| Formula | Symmetry | Theory | Remark | Result |
|---|---|---|---|---|
| As1 B2 In2 Sb3 | Pmm2 | PET-OMat-S (machine-learned potential) | doubtful: it relaxed to a cell whose proportions differ from the given one's by over 8% | cell volume V 199.1 Å³; number of atoms in the cell 8 |
| Co3 Mn1 Ni1 Pt4 | Imm2 | SevenNet-0 (machine-learned potential) | - | cell volume (18 atoms) 241.2 Å³ |
| MgYRhCu | F-43m | PET-OMat-S (machine-learned potential) | - | unit cell volume (16 atoms) 291.8 Å³ |
| YAg | Pm-3m | PET-OMat (a learned potential that was trained on PBE), at its own relaxed structure and not DFT's | - | unit cell volume 48.40 Å³; number of formula units Z 1 |